[r2SCAN+rVV10] Zn (0001) deposited on FeSe2 (010), fit 2 (remark: this method failed a lab check: work of separation): ideal work of separation (W_sep) = 0.703 J/m^2
[r²SCAN] KNa3FeH6 in R-3m, rhombohedral: distance between the nearest iron and hydrogen atoms = 1.65 Å, distance between the nearest sodium and hydrogen atoms = 2.24 Å, distance between the nearest potassium and hydrogen atoms = 2.79 Å
[r²SCAN] Li4FeH6 in R-3c, rhombohedral: volume = 7.7 Å³ per atom
[r²SCAN] BaAuIn2Si in I4mm, tetragonal: mean atoms-in-molecules (AIM) charge on Ba = 1.28 e, mean atoms-in-molecules (AIM) charge on Au = -1.18 e, mean atoms-in-molecules (AIM) charge on In = 0.22 e, mean atoms-in-molecules (AIM) charge on Si = -0.55 e
[r²SCAN] cesium tetrafluoroaluminate (CsAlF4) in P-62m, hexagonal, neutral Vac_Cs defect, Cs-rich: defect formation enthalpy ΔHf = 7.48 eV
[r²SCAN] VCo4Zn3 in I4/mmm, tetragonal: V 3d projected DOS at the Fermi level (states/eV per V atom) = 0.50, Co 3d projected DOS at the Fermi level (states/eV per Co atom) = 0.53, Zn 3d projected DOS at the Fermi level (states/eV per Zn atom) = 0.020
[PBEsol] CaInAlSe4 in I-4, -2% biaxial strain in the (100) plane: volume = 26.7 Å³ per atom
[HSE06] Ac2S2Te in P-3m1, trigonal, (11-20) face, 4.8 Å film: calculated bandgap = 2.85 eV
[OFR2] TiOsFeAl in F-43m, +2.4% biaxial strain in the (001) plane: electronic DOS in a window of about ±0.2 eV centered on the Fermi energy = 0.783 states/eV per atom, average band velocity magnitude at EF = 2.494 10⁵ m/s, spin polarization ratio near the Fermi energy = -70.89 %, largest local spin magnetic moment μ_spin = 1.025 μB, strain energy per atom = 14.53 meV/atom, avg. in-plane stress (+ = tension) = 7.792 GPa
[r2SCAN+D3(BJ)] TaTi2Sn2Se10 in C2/m, monoclinic, atomically thin sheet, 2 layers: cleavage energy Ecl = 0.37 J/m^2
[r²SCAN] YScMg2 in Fm-3m, cubic: DOS(EF) = 0.94 per eV per atom
[r2SCAN+rVV10 with HSE06 band edges] MgAl2Se4 in R-3m, rhombohedral, H_i defect, in the growth that favours it most: E_f(q = +1, EF = E_VBM) = 0.51 eV, E_f(q = -1, EF = E_VBM) = 2.35 eV
[scattering in proportion to the density of states in r2SCAN with spin-orbit coupling] HgWS2 in P-3m1, trigonal, temperature: 300, doping: 20: thermopower at 300 K for electron doping of 10²⁰ cm⁻³ in the DOS scattering model = -196 μV/K, Seebeck coefficient α at 300 K for 10²⁰ cm⁻³ hole doping with relaxation time τ ∝ 1/DOS = 160 μV/K
[r2SCAN+D3(BJ)] tetrafluoroethylene (C2F4) in P21/c, monoclinic, at 3 GPa: lowest optical phonon frequency at Γ (imaginary shown as negative) = 80.47 cm⁻¹
[r²SCAN] Cu5Zn4Al in P4/mmm, tetragonal: CIE 1976 lightness = 76, CIELAB a* = 8, CIE b* = -5, CIELAB chroma = 9
[r2SCAN+rVV10 with HSE06 band edges] C2H10N2O6P2Zn2 in P21/c, P vacancy: trap level Et − Ev (1+/2+) = 0.71 eV, trap depth Ec − Et (1+/2+) = 6.39 eV, trap level Et − Ev (0/1+) = 1.04 eV, trap depth Ec − Et (0/1+) = 6.05 eV, trap level Et − Ev (1−/0) = 2.82 eV, trap depth Ec − Et (1−/0) = 4.28 eV